DFT results

Crystal & Space group & Case & Method & Remark & Result \\
\hline
X1-Lu$_2$SiO$_5$ & - & at a temperature of 600 K & r²SCAN & - & lattice thermal conductivity along the a axis within a single 100 nm grain 1.4 W/mK; phonon thermal conductivity in the b direction inside one 100 nm grain 2.1 W/mK; lattice contribution to the thermal conductivity along c within one grain of size 100 nm 1.8 W/mK \\
CaNi$_2$F$_6$ & #162 & at a temperature of 300 K & r²SCAN+U & - & lattice thermal conductivity along the a axis within a single 100 nm grain 6.4 W/mK; phonon thermal conductivity in the b direction inside one 100 nm grain 6.4 W/mK; lattice contribution to the thermal conductivity along c within one grain of size 100 nm 4.1 W/mK \\
paracelsian-type SrGa$_2$Si$_2$O$_8$ & - & at a temperature of 300 K & r²SCAN & - & lattice thermal conductivity along the a axis within a single 100 nm grain 2.2 W/mK; phonon thermal conductivity in the b direction inside one 100 nm grain 1.9 W/mK; lattice contribution to the thermal conductivity along c within one grain of size 100 nm 2.1 W/mK \\
Ca3FeN3 & P63/m & at 600 K & r²SCAN & - & lattice thermal conductivity along the a axis within a single 100 nm grain 2.1 W/mK; phonon thermal conductivity in the b direction inside one 100 nm grain 2.1 W/mK; lattice contribution to the thermal conductivity along c within one grain of size 100 nm 3.0 W/mK \\
GaAs & #136 & at a temperature of 300 K & r²SCAN+rVV10 & - & lattice thermal conductivity along the a axis within a single 100 nm grain 8.8 W/mK; phonon thermal conductivity in the b direction inside one 100 nm grain 8.8 W/mK; lattice contribution to the thermal conductivity along c within one grain of size 100 nm 13 W/mK \\
CaWO$_4$ & #13 & at a temperature of 300 K & r²SCAN & - & lattice thermal conductivity along the a axis within a single 100 nm grain 2.7 W/mK; phonon thermal conductivity in the b direction inside one 100 nm grain 1.7 W/mK; lattice contribution to the thermal conductivity along c within one grain of size 100 nm 3.6 W/mK \\
K$_2$Li$_{14}$Zr$_3$O$_{14}$ & #71 & at a temperature of 300 K & r²SCAN & - & lattice thermal conductivity along the a axis within a single 100 nm grain 2.2 W/mK; phonon thermal conductivity in the b direction inside one 100 nm grain 2.3 W/mK; lattice contribution to the thermal conductivity along c within one grain of size 100 nm 1.8 W/mK \\
K$_2$Mn$_3$Cl$_8$ & #12 & at a temperature of 300 K & r²SCAN+U+rVV10 & - & lattice thermal conductivity along the a axis within a single 100 nm grain 0.89 W/mK; phonon thermal conductivity in the b direction inside one 100 nm grain 1.0 W/mK; lattice contribution to the thermal conductivity along c within one grain of size 100 nm 1.2 W/mK \\
Y$_2$Co(SO$_4$)$_2$(TeO$_3$)$_2$ & #2 & at a temperature of 300 K & r²SCAN+U & - & lattice contribution to the thermal conductivity along c within one grain of size 100 nm 1.1 W/mK \\
Zr2Ru3Sb2 & R3m & at 300 K & r²SCAN & - & lattice thermal conductivity along the a axis within a single 100 nm grain 8.0 W/mK; phonon thermal conductivity in the b direction inside one 100 nm grain 8.0 W/mK; lattice contribution to the thermal conductivity along c within one grain of size 100 nm 6.8 W/mK \\
MnSc$_2$ZrS$_6$ & #146 & at a temperature of 600 K & r²SCAN & - & lattice thermal conductivity along the a axis within a single 100 nm grain 1.3 W/mK; phonon thermal conductivity in the b direction inside one 100 nm grain 1.3 W/mK; lattice contribution to the thermal conductivity along c within one grain of size 100 nm 1.4 W/mK \\
ThFeAsN & #129 & at a temperature of 300 K & r²SCAN & - & lattice thermal conductivity along the a axis within a single 100 nm grain 12 W/mK; phonon thermal conductivity in the b direction inside one 100 nm grain 12 W/mK; lattice contribution to the thermal conductivity along c within one grain of size 100 nm 1.5 W/mK \\
Rb$_4$MnBr$_6$ & #167 & at a temperature of 300 K & r²SCAN+U+rVV10 & - & lattice thermal conductivity along the a axis within a single 100 nm grain 0.36 W/mK; phonon thermal conductivity in the b direction inside one 100 nm grain 0.36 W/mK; lattice contribution to the thermal conductivity along c within one grain of size 100 nm 0.48 W/mK \\
Rb$_3$FeO$_3$ & #12 & at a temperature of 300 K & r²SCAN+U & - & lattice thermal conductivity along the a axis within a single 100 nm grain 1.0 W/mK; phonon thermal conductivity in the b direction inside one 100 nm grain 0.64 W/mK; lattice contribution to the thermal conductivity along c within one grain of size 100 nm 0.82 W/mK \\
Sr$_5$CaSe$_6$ & #12 & at a temperature of 600 K & r²SCAN+rVV10 & - & lattice thermal conductivity along the a axis within a single 100 nm grain 3.2 W/mK; phonon thermal conductivity in the b direction inside one 100 nm grain 3.0 W/mK; lattice contribution to the thermal conductivity along c within one grain of size 100 nm 3.2 W/mK \\
PdGeF$_6$ & #163 & at a temperature of 300 K & r²SCAN & - & lattice thermal conductivity along the a axis within a single 100 nm grain 3.6 W/mK; phonon thermal conductivity in the b direction inside one 100 nm grain 3.6 W/mK; lattice contribution to the thermal conductivity along c within one grain of size 100 nm 4.8 W/mK \\
In3SnO6 & R-3 & at 600 K & r²SCAN & metallic, and in good metals electrons carry most of the heat; by r2SCAN, their part is 44 W/(m K) at 300 K; the lattice part leaves out scattering by electrons, so may be too high & lattice thermal conductivity along the a axis within a single 100 nm grain 2.0 W/mK; phonon thermal conductivity in the b direction inside one 100 nm grain 2.0 W/mK; lattice contribution to the thermal conductivity along c within one grain of size 100 nm 1.6 W/mK \\
CsAlF$_4$·2H$_2$O & #15 & at a temperature of 300 K & r²SCAN & - & lattice thermal conductivity along the a axis within a single 100 nm grain 1.2 W/mK; phonon thermal conductivity in the b direction inside one 100 nm grain 0.78 W/mK; lattice contribution to the thermal conductivity along c within one grain of size 100 nm 1.1 W/mK \\
Sr$_2$FeF$_6$ & #14 & at a temperature of 300 K & r²SCAN+U & - & lattice thermal conductivity along the a axis within a single 100 nm grain 1.2 W/mK; phonon thermal conductivity in the b direction inside one 100 nm grain 1.6 W/mK; lattice contribution to the thermal conductivity along c within one grain of size 100 nm 1.4 W/mK \\
CrMoSe$_4$ & #187 & at a temperature of 600 K & r²SCAN+rVV10 & metallic, and in good metals electrons carry most of the heat; the lattice part leaves out scattering by electrons, so may be too high & lattice thermal conductivity along the a axis within a single 100 nm grain 12 W/mK; phonon thermal conductivity in the b direction inside one 100 nm grain 12 W/mK; lattice contribution to the thermal conductivity along c within one grain of size 100 nm 0.30 W/mK \\
monazite-type YPO$_4$ & - & at a temperature of 600 K & r²SCAN & - & lattice thermal conductivity along the a axis within a single 100 nm grain 2.1 W/mK; phonon thermal conductivity in the b direction inside one 100 nm grain 2.0 W/mK; lattice contribution to the thermal conductivity along c within one grain of size 100 nm 2.0 W/mK \\
Sr2MnGaO5 & Ima2 & at 300 K & r²SCAN+U & - & lattice thermal conductivity along the a axis within a single 100 nm grain 2.3 W/mK; phonon thermal conductivity in the b direction inside one 100 nm grain 2.7 W/mK; lattice contribution to the thermal conductivity along c within one grain of size 100 nm 3.2 W/mK \\
ScGaO3 & R-3 & at 600 K & r²SCAN & - & lattice thermal conductivity along the a axis within a single 100 nm grain 4.3 W/mK; phonon thermal conductivity in the b direction inside one 100 nm grain 4.3 W/mK; lattice contribution to the thermal conductivity along c within one grain of size 100 nm 3.9 W/mK \\
Sr$_3$SiP$_4$ & #62 & at a temperature of 600 K & r²SCAN & - & lattice thermal conductivity along the a axis within a single 100 nm grain 0.84 W/mK; phonon thermal conductivity in the b direction inside one 100 nm grain 1.0 W/mK; lattice contribution to the thermal conductivity along c within one grain of size 100 nm 0.67 W/mK \\
Sc$_4$N$_2$S$_3$ & #12 & at a temperature of 600 K & r²SCAN & - & lattice thermal conductivity along the a axis within a single 100 nm grain 2.6 W/mK; phonon thermal conductivity in the b direction inside one 100 nm grain 4.8 W/mK; lattice contribution to the thermal conductivity along c within one grain of size 100 nm 2.7 W/mK \\